First-principles data

tetragonal ScZr2AuN (space group P4/mmm, No. 123) was studied in r2SCAN, where its imaginary part of the interband dielectric function at 3 eV equals 9.4 and its imaginary part of the interband dielectric function at 5 eV equals 7.9.

orthorhombic BaPtBiAs (space group Cmcm, No. 63) was studied in r2SCAN+rVV10, where its imaginary part of the interband dielectric function at 0.5 eV equals 67, its imaginary part of the interband dielectric function at 0.75 eV equals 40, its imaginary part of the interband dielectric function at 1 eV equals 20, its imaginary part of the interband dielectric function at 1.25 eV equals 15, its imaginary part of the interband dielectric function at 1.5 eV equals 11 and its imaginary part of the interband dielectric function at 2 eV equals 10.